DFT results

[r²SCAN+rVV10] TiSnSi₂Se₆ [P3̄1c, #163]: cell volume = 496.6 Å³, number of atoms in the cell = 20